{"compound": "LuHfN₂", "space_group": "R-3m", "method": "PET-OMat-S (machine-learned potential)", "bulk modulus [GPa]": 215}
{"compound": "SrFe2PN", "space_group": "Cmcm", "method": "r²SCAN", "bulk modulus [GPa]": 108}
{"compound": "Sr₃Al₃N₅", "space_group": "P-1", "method": "r²SCAN", "bulk modulus [GPa]": 113}
{"compound": "Mg₂RhPt", "space_group": "Fm-3m", "method": "r²SCAN", "bulk modulus [GPa]": 135}
{"compound": "BaMn2Ti2O7", "space_group": "Imm2", "method": "r2SCAN+U", "bulk modulus [GPa]": 106}
{"compound": "Nb₃S₄", "space_group": "P6₃/m", "method": "r²SCAN", "bulk modulus [GPa]": 94}
{"compound": "Mg₂ScPb", "space_group": "P4/mmm", "method": "PBEsol", "bulk modulus [GPa]": 54}
{"compound": "Y2Pt9Sn", "space_group": "P4/mmm", "method": "r²SCAN", "bulk modulus [GPa]": 197}
{"compound": "Nb₂NiSi₂", "space_group": "C2/m", "method": "r²SCAN", "bulk modulus [GPa]": 214}
{"compound": "Sc₄As₃Te", "space_group": "Cmmm", "method": "r2SCAN+rVV10", "bulk modulus [GPa]": 88}
{"compound": "Mn₅Ni₈Sn₃", "space_group": "R-3m", "method": "r²SCAN", "bulk modulus [GPa]": 149}
{"compound": "Mg4GaAl3Cr4S16", "space_group": "P2/m", "method": "r²SCAN", "bulk modulus [GPa]": 87}
{"compound": "KSbB₂O₆", "space_group": "Cc", "method": "r²SCAN", "bulk modulus [GPa]": 62}
{"compound": "MnSiTe3", "space_group": "R-3", "method": "r2SCAN+rVV10", "bulk modulus [GPa]": 30}
{"compound": "C₁₂H₁₂AgK₅N₂O₂₂S₄", "space_group": "P-1", "method": "r2SCAN+rVV10", "bulk modulus [GPa]": 30}
{"compound": "Hf4Ag3Au", "space_group": "P4mm", "method": "r²SCAN", "bulk modulus [GPa]": 134}
{"compound": "KNbSi₂O₇", "space_group": "P4bm", "method": "r²SCAN", "bulk modulus [GPa]": 108}
{"compound": "CaIr₂", "space_group": "P6₃/mmc", "method": "r²SCAN", "bulk modulus [GPa]": 184}
{"compound": "hcp Cd", "space_group": "P6₃/mmc", "experiment": "bulk modulus = 49.03 GPa (298 K)", "method": "PBE+D3, Reuss's bound, as under hydrostatic pressure", "bulk modulus [GPa]": 51}
{"compound": "Lu₂Mn₂O₇", "space_group": "Fd-3m", "method": "r2SCAN+U", "bulk modulus [GPa]": 216}
{"compound": "PtPd2Cu9", "space_group": "I4/mmm", "system": "I4/mmm order with 67% unlike pairs", "method": "EAM (force field)", "bulk modulus [GPa]": 112}
{"compound": "ScNiIrSi₃", "space_group": "I4/mmm", "method": "r²SCAN", "bulk modulus [GPa]": 169}
{"compound": "PdVTe4", "space_group": "Cm", "method": "r2SCAN+rVV10", "bulk modulus [GPa]": 36}
{"compound": "cubic Mg₂Ge", "system": "cell parameters taken from Mg₂Si", "experiment": "unstrained Mg2Ge (Fm-3m): bulk modulus = 54.6 GPa (Voigt average from measured stiffnesses)", "method": "PET-OMat-S (machine-learned potential)", "bulk modulus [GPa]": 58}
{"compound": "Zr₂AuZn", "space_group": "P4/mmm", "method": "r²SCAN", "bulk modulus [GPa]": 121}
{"compound": "IrZn", "space_group": "C2/m", "method": "r²SCAN", "bulk modulus [GPa]": 215}
{"compound": "MoSeS", "space_group": "P-3m1", "method": "r2SCAN+rVV10", "bulk modulus [GPa]": 51}
{"compound": "cubic perovskite RbCaF₃", "experiment": "bulk modulus = 50.33 GPa (cubic perovskite, 298 K, adiabatic, from single-crystal elastic constants, ultrasonic pulse)", "method": "rVV10", "bulk modulus [GPa]": 54}
{"compound": "Ti4VGa3", "space_group": "I4/mcm", "method": "r²SCAN", "bulk modulus [GPa]": 127}
{"compound": "YZrPd₆", "space_group": "P6₃/mmc", "method": "r²SCAN", "bulk modulus [GPa]": 161}
{"compound": "ordered Sr₁.₂₅Ca₀.₇₅Si", "space_group": "Pm", "method": "r2SCAN+rVV10", "bulk modulus [GPa]": 36}
{"compound": "RbBa2Bi2O7", "space_group": "I4/mmm", "method": "r²SCAN", "bulk modulus [GPa]": 99}